DFT results

InSbSe₄ (space group P2/m) by r²SCAN+rVV10 -> bulk modulus 33 GPa
Au5In (space group Cmmm) by DFT-r2SCAN -> bulk modulus 137 GPa
TlVO₂(SO₄)·3H₂O (space group P2₁) by DFT-r2SCAN -> bulk modulus 37 GPa
TbS₂ (space group P2₁/c) by DFT-r2SCAN -> bulk modulus 87 GPa
Cu2HgGeTe2Se2 (space group C2) by r²SCAN+rVV10 -> bulk modulus 60 GPa
Nb3V2B6 (space group Cmmm) by DFT-r2SCAN -> bulk modulus 281 GPa
antiperovskite Er₃InN by DFT-r2SCAN -> bulk modulus 100 GPa
VWMo₆ (space group Cmmm) by DFT-r2SCAN -> bulk modulus 270 GPa
SiSe (space group Cmc21) by r²SCAN+rVV10 -> bulk modulus 30 GPa
Ba4SrCa3Bi4 (space group I-42m) by DFT-PBEsol -> bulk modulus 26 GPa
Zr6Cu16Al7 (space group Fm-3m) by DFT-r2SCAN -> bulk modulus 143 GPa
NiPS₃ (space group R3̄) by r²SCAN+rVV10 -> bulk modulus 40 GPa
CaNiCu (space group Imma) by DFT-r2SCAN -> bulk modulus 88 GPa
Ca₄Se₃Te (space group I4/mmm) by PET-MAD-S 1.6 (machine-learned potential) -> bulk modulus 48 GPa
Ba₄Se₂BrCl₃ (space group Cm) by PET-OMAD-S+D3(BJ) (machine-learned potential) -> bulk modulus 36 GPa
CaNd₃Ta₂N₆ (space group C2/m) by DFT-r2SCAN -> bulk modulus 181 GPa